When Ba2Mo2F11 [P32] is calculated with r2SCAN+U, the energy of formation is -3.28 eV/atom.

We ran GGA-PBEsol on a neutral Ge-on-vanadium antisite defect (Ge_V) in SrGeV2O8 [P-3] (36-atom supercell, elemental reference states) and found that its defect formation energy is 5.22 eV.

When V3Se4 [P-1] (ε = +2.25% along [100], all other strain components zero) is calculated with GGA-PBEsol, the density of states within about 0.4 eV of the Fermi level is 0.629 states/eV per atom, the largest spin moment on one atom is 1.633 μB, the energy relative to the unstrained cell is 4.234 meV/atom and the uniaxial stress, positive in tension is 3.427 GPa.

We ran GGA-PBEsol on ordered In0.25Ga0.75P [Amm2] and found that its energy of formation is -0.33 eV/atom.